{"compound": "cubic antiperovskite AlLa3N", "method": "DFT (r2SCAN)", "magnetic moment [μB per formula unit]": 0.00}
{"compound": "Cl6Cs2NaV", "space_group": "Fm-3m", "method": "r2SCAN+rVV10", "remark": "the magnetic order is undecided", "total spin moment per formula unit [μB]": 2.0}
{"compound": "CoGeMnRu", "space_group": "F-43m", "method": "DFT (r2SCAN)", "magnetic moment [μB per formula unit]": 0.00}
{"compound": "Cl6CrCsTi", "space_group": "Imma", "method": "DFT (PBE)", "magnetic moment [μB/formula unit]": 5.00}
{"compound": "CuF16Sb2Xe2", "space_group": "P21/c", "method": "r2SCAN+U+rVV10", "total magnetic moment [μB/formula unit]": 1.00}
{"compound": "Th2S3 (dithorium trisulfide)", "space_group": "Pnma", "method": "optB86b-vdW", "net magnetic moment [μB per formula unit]": 0.00}
{"compound": "Hg3Se4Zn", "space_group": "I-42m", "method": "r2SCAN+rVV10", "net magnetic moment [μB/formula unit]": 0.00}
{"compound": "K6FeW2O12", "space_group": "C2/m", "method": "r2SCANh", "magnetic moment [μB/formula unit]": 0.00}
{"compound": "CrO3Ti", "space_group": "R3c", "method": "r2SCAN+rVV10", "magnetic moment per formula unit [μB]": 4.0}
{"compound": "AcF3 (actinium(III) fluoride)", "space_group": "P63/m", "method": "r2SCAN+rVV10", "total magnetic moment per formula unit [μB]": 0.00}
{"compound": "CoLaZn3", "space_group": "Pm-3m", "method": "DFT (r2SCAN)", "remark": "another spin order may be lower", "total magnetic moment [μB/formula unit]": 1.06}
{"compound": "Li3CrTi4N8", "space_group": "C2/m", "method": "DFT (PBEsol)", "remark": "the magnetic order is undecided", "total spin moment per formula unit [μB]": 0.18}
{"compound": "CrHfO5", "space_group": "P-1", "method": "r2SCAN+rVV10", "total spin moment [μB/formula unit]": 0.00}
{"compound": "AsGa24In7O48", "space_group": "Cm", "method": "B3LYP", "net moment [μB/formula unit]": 0.00}
{"compound": "Er3SbTe2", "space_group": "Immm", "method": "DFT (r2SCAN)", "remark": "4f moments left out", "total magnetic moment per formula unit [μB]": 0.00}
{"compound": "GeSiW", "space_group": "P4/nmm", "method": "DFT (PBEsol)", "magnetic moment [μB/formula unit]": 0.00}
{"compound": "Ca3Fe2O9Ru", "space_group": "P-3m1", "method": "DFT (PBEsol)", "remark": "another spin order may be lower", "total spin moment [μB/formula unit]": 9.24}
{"compound": "CoFe6Ni3Pd2", "space_group": "P4mm", "method": "DFT (PBEsol)", "remark": "another spin order may be lower", "total spin moment [μB/formula unit]": 20.37}
{"compound": "ilmenite-type calcium metastannate", "method": "HSE06+D3", "magnetic moment [μB/formula unit]": 0.00}
{"compound": "Ca2ClO3Ru", "space_group": "Cmcm", "method": "r2SCAN+rVV10", "total magnetic moment [μB/formula unit]": 0.00}
{"compound": "Co3GeRuSi3", "space_group": "R3", "method": "mBEEF", "remark": "another spin order may be lower", "magnetic moment [μB per formula unit]": 1.35}
{"compound": "Ti8N7", "space_group": "P-3m1", "method": "DFT (r2SCAN)", "total magnetic moment [μB/formula unit]": 0.00}
{"compound": "FeOP", "space_group": "P21/c", "method": "hybrid DFT (HSE06)", "remark": "another spin order may be lower", "total spin moment [μB per formula unit]": 1.00}
{"compound": "Er5P4Se", "space_group": "R-3m", "method": "DFT (r2SCAN)", "remark": "4f moments left out", "total magnetic moment [μB per formula unit]": 0.00}